* URb2I4F2 [No. 12]: r2SCAN+U volume 39.5 Å^3/atom
* Ti2Sc3Cs3S10 [No. 8], (001) face: r2SCAN+rVV10 specific surface energy 0.36 J/m^2
* NaRbTeCl6 [No. 149]: r2SCAN+D3(BJ) average ε∞ 2.847, static refractive index n(0) averaged over directions 1.687, optical birefringence (extraordinary minus ordinary) -0.054
* Cd5SeTe4 [No. 160], (0001)-plane biaxial strain: -3%: HSE06 lowest zone-center optical phonon frequency (negative if imaginary) 21.32 cm⁻¹
* Sn2AuCa [No. 63], Mössbauer hyperfine parameters of 119Sn: r2SCAN Sn Mössbauer shift δ (w.r.t. CaSnO3 or SnO2) 2.33 mm/s, Sn Mössbauer ΔEQ -1.07 mm/s, electric field gradient Vzz at Sn 12.0 ×10²¹ V/m², quadrupole asymmetry parameter for tin 0.70
* PtIr5W2 [No. 38]: r2SCAN formation energy -0.31 eV/atom
* CaSr8Ba4 [No. 166], (0001) face, terminated by half a plane of Ca over Sr: r2SCAN isotropic surface stress f (tensile positive) 0.0 N/m
* Mo2SeS3 [No. 187], neutral vacant S site (VS), Wyckoff site 2g, x = 0, y = 0, z = 0.31, sulfur-rich environment: r2SCAN+rVV10 formation enthalpy 3.24 eV
* C4H12N2O8P2Zn2 [No. 2]: r2SCAN+rVV10 dNN(N–H) 1.03 Å, dNN(H–C) 1.09 Å, dNN(P–O) 1.52 Å, dNN(Zn–O) 1.90 Å
* Zn2Pd3Sc3 [No. 193]: r2SCAN Zn–Zn nearest-neighbor distance 2.64 Å, dNN(Sc–Pd) 2.68 Å
* Ga3CuY [No. 119]: r2SCAN plasma energy 4.49 eV, vF,rms 8.36 ×10⁵ m/s, electrical resistivity times electron MFP 21.8 ×10⁻¹⁶ Ω m², minimum plasma frequency 3.37 eV, maximum plasma frequency 4.95 eV, resistivity × MFP along the best axis 19.1 ×10⁻¹⁶ Ω m²
* Sc2TeO6 (scandium tellurate) [No. 136], H interstitial (H_i), at the defect's most favorable μ limit: r2SCAN with HSE06 band edges formation energy at the VBM for charge state +1 -1.63 eV, formation energy at the VBM for charge state 0 1.74 eV, formation energy at the VBM for charge state -1 4.46 eV